Q: What does rev-vdW-DF2 give for In2Zn2O5 in P-3m1, trigonal?
A: The heat of formation is -1.46 eV/atom.

Q: What does HSE06+SOC give for electrons in CuInSiTe4 in I-4?
A: The thermopower at 600 K for a doping level of 1e+18 cm⁻³ is -625 μV K⁻¹, the thermopower at 600 K for a doping level of 1e+19 cm⁻³ is -427 μV K⁻¹, the thermopower at 600 K for a doping level of 1e+20 cm⁻³ is -239 μV K⁻¹ and the thermopower at 600 K for a doping level of 1e+21 cm⁻³ is -95 μV K⁻¹.

Task: estimate the r2SCAN+rVV10 result for BiSF in Pnma, orthorhombic.
Answer: average electron effective mass 0.47 m_e

Q: What does r2SCAN give for Cu3O2 in R-3m?
A: The logarithmic volume derivative of the magnetic moment is 0.34 and the bulk modulus is 54.8 GPa.